Computed values

formula, space group, system, method, remark, result, observed
C-type lutetium sesquioxide, -, -, DFT (r2SCAN), -, ε(0) 13, "static permittivity 12.9 (293 K, at 0.5 to 1.5 MHz)"
ordered Mg0.5Hg0.5O, #166, antisite Hg on the Mg sublattice, r2SCAN with HSE06 band edges, -, photoluminescence linewidth at 300 K for recombination of a conduction-band electron with the defect in charge state +1 0.38 eV, -
ScPtRhIn, F-43m, -, optB88-vdW, -, volume per atom 17 A^3/atom, -
AgZn6Al, P4/mmm, -, DFT (r2SCAN), -, energy width ΔE of the hyperbolic window 0.00 eV; ⟨ε2^inter⟩ (800–2500 nm) 80, -
Ta3Nb5, P4/mmm, -, DFT (r2SCAN), -, product of resistivity and electron mean free path along the least favourable axis 5.25 ×10⁻¹⁶ Ω m², -
Bi1 In1 Te2, #166, -, hybrid DFT (HSE06), -, volume per atom 34 A^3/atom, -
ordered In0.5Ga0.5As0.5P0.5, #160, -, AFQMC on cohesion (against r2SCAN+rVV10), -, AFQMC correction to the cohesive energy -0.07 eV atom⁻¹, -
Ca2 Sn1 Zn1, #11, -, DFT (r2SCAN), -, average Bader volume per Ca atom 16.1 Å^3; average Bader volume per Zn atom 32.4 Å^3; average Bader volume per Sn atom 46.4 Å^3, -
Al2 Zr3, #127, -, DFT (r2SCAN), -, N(EF) 0.97 per eV per atom, -
Ag3 Al2 In1 Se6, #82, "Se vacancy, 8g site at (0.23, 0.26, 0.12)", r2SCAN+rVV10 with HSE06 band edges, -, "E_ZPL (hole capture, initial charge -1) 1.66 eV; dFC (hole capture, initial charge state -1) 0.25 eV; mean energy of the phonons coupled to hole capture by a centre of charge -1 22 meV; classical barrier ΔEb for non-radiative hole capture in the -1 charge state 1.94 eV; emission peak energy for radiative hole capture in charge state -1 1.40 eV; PL FWHM (300 K, hole capture, initial charge -1) 0.28 eV", -
C8H10CdClN5O2S2, #4, -, r2SCAN+rVV10, -, second-order elastic constant C44 11.2 GPa; second-order elastic constant C55 8.5 GPa; second-order elastic constant C66 14.9 GPa; second-order elastic constant C15 -0.9 GPa; second-order elastic constant C25 -3.7 GPa; second-order elastic constant C35 0.5 GPa, -
Ag1 Mg1 Pt1 Sc1, #216, -, DFT (r2SCAN), -, ⟨q_Bader⟩(Sc) 1.64 e; ⟨q_Bader⟩(Mg) 1.58 e; ⟨q_Bader⟩(Pt) -2.21 e; ⟨q_Bader⟩(Ag) -1.01 e, -
ZrGeF6, Fm-3m, -, DFT (r2SCAN), has imaginary modes, ε(0) 37, -
NaBa4Al2B8O18Br3, P42nm, -, DFT (r2SCAN), -, r2SCAN band gap without spin-orbit coupling 4.34 eV, -
Al1 Ge1 Mn4 Sn1, #129, -, DFT (r2SCAN), the magnetic order is undecided, largest site-resolved magnetic moment 3.92 μB; magnetization 0.00 T; absolute value of the spin polarization at EF 0.00 %; energy change from FM to the most stable non-FM ordering -70 meV per magnetic atom, -
trilithium diindium tris(phosphate), #14, -, DFT (r2SCAN), -, E_above_hull 7 meV/atom; cohesive energy per atom 5.07 eV atom⁻¹; ρ_calc 3.80 g cm⁻³, "density 3.78 g/cm³ (β, monoclinic high-temperature modification, calculated from lattice parameters)"